First-principles data

monoclinic In₃SbTe₂ (No. 12)
functional: PBEsol
volume of the unit cell (12 atoms): 341.8 Å³

rhombohedral Mg₃Hf₂ (No. 166)
functional: LDA
volume of the unit cell (hexagonal axes): 321.5 Å³
number of formula units Z: 3

orthorhombic Sr₂TiO₄ (No. 55)
functional: PET-MAD-S 1.6+D3(BJ) (machine-learned potential)
volume of the unit cell (14 atoms): 190.8 Å³

orthorhombic Cs₂CrO₄ (No. 62)
functional: r²SCAN0
volume of the unit cell (Z = 4): 591.1 Å³

rhombohedral NaYTl₂Cl₆ (No. 148)
functional: r2SCAN
volume of the unit cell (hexagonal axes, 30 atoms): 876.7 Å³

hexagonal WMoTe₄ (No. 187)
functional: LDA
volume of the unit cell: 144.8 Å³
number of formula units Z: 1

Mo2N3 (P-3m1)
functional: r²SCAN+rVV10
volume of the unit cell (5 atoms): 48.10 Å³
volume per atom: 9.620 Å³

monoclinic CoAsO₄ (No. 12)
functional: rev-vdW-DF2
volume of the unit cell (12 atoms): 126.1 Å³

monoclinic Sb₂O₅ (No. 15)
functional: PBE
volume of the unit cell: 339.4 Å³
number of formula units Z: 4

Cd2Zn3O5 (R3m)
functional: r2SCAN
volume of the unit cell (hexagonal axes): 403.0 Å³
number of formula units Z: 3
volume per atom: 13.43 Å³

tetragonal BaAgIn₆ (No. 123)
functional: LDA
volume of the unit cell: 208.6 Å³
number of atoms in the cell: 8

cubic In₄P₃Te (No. 221)
functional: SCAN
volume of the unit cell: 183.6 Å³
number of formula units Z: 1

bct Sn (No. 139)
functional: PET-OMat-S (machine-learned potential)
volume of the unit cell (2 atoms): 55.57 Å³

cubic Si₄Ge₃C (No. 215)
functional: AM05
volume of the unit cell: 144.7 Å³
number of atoms in the cell: 8

antifluorite Li₂S (No. 225)
functional: SevenNet-l3i5 (machine-learned potential)
volume of the unit cell: 187.5 Å³
number of atoms in the cell: 12
volume per atom: 15.62 Å³

Na7LiO4 (P-43m)
functional: PBEsol+D3(BJ)
volume of the unit cell: 154.3 Å³
number of formula units Z: 1

orthorhombic CoRh (No. 38)
functional: PBEsol
volume of the unit cell: 145.8 Å³
number of atoms in the cell: 12

tetragonal LiTiHf₂O₆ (No. 87)
functional: SevenNet-0 (machine-learned potential)
volume of the unit cell: 209.4 Å³
number of atoms in the cell: 20

tetragonal Cs₂CdGeS₄ (No. 82)
functional: MACE-MPA-0 (machine-learned potential)
volume of the unit cell (Z = 2): 508.4 Å³

tetragonal Co₄ZnGa₃ (No. 123)
functional: PET-OMat-S (machine-learned potential)
volume of the unit cell (8 atoms): 95.46 Å³
volume per atom: 11.93 Å³

rhombohedral Cd₂SSe (No. 160)
functional: PET-OMat-S (machine-learned potential)
volume of the unit cell (hexagonal axes, 12 atoms): 335.7 Å³

tetragonal Zr₂Be₂Tl (No. 127)
functional: r2SCAN
volume of the unit cell: 167.9 Å³
number of atoms in the cell: 10
volume per atom: 16.79 Å³

monoclinic KLiBiCl₅ (No. 15)
functional: r²SCAN+rVV10
volume of the unit cell: 918.4 Å³
number of atoms in the cell: 32

YbFe6Ge6 (P6/mmm)
functional: r2SCAN
volume of the unit cell (13 atoms): 184.1 Å³